Calculated properties

- orthorhombic KIO₂F₂ in Pca2₁, No. 29: r2SCAN meta-GGA electric field gradient Vzz at K 1.30 ×10²¹ V/m², electric field gradient asymmetry η at the potassium nucleus 0.41, magnitude of CQ(K) 1.90 MHz, highest ν_NQR(K) 0.976 MHz, electric field gradient Vzz at I -68.2 ×10²¹ V/m², electric field gradient asymmetry η at the iodine nucleus 0.89
- RbBa4Sb3O in I4/mcm: r²SCAN+rVV10 electric field gradient Vzz at Rb 4.33 ×10²¹ V/m², electric field gradient asymmetry η at the rubidium nucleus 0.00, magnitude of CQ(Rb) 14.0 MHz, highest ν_NQR(Rb) 6.99 MHz, electric field gradient Vzz at Ba -7.65 ×10²¹ V/m², electric field gradient asymmetry η at the barium nucleus 0.94